Calculations on hexagonal Pd2Ge (+2% biaxial strain in the (0001) plane) with SevenNet-l3i5 (machine-learned potential) (remark: without LO-TO splitting) yield a top zone-centre optical mode of 204 cm-1.